First-principles data

compound & theory & slope of SFE versus solute concentration [mJ/m² per at.%] & SFE of the solute-free matrix [mJ/m²] & ΔV per solute atom [Å³] \\
\hline
solid solution of tantalum in ruthenium & DFT (r2SCAN) & -15.138 & 702.062 & 4.084 \\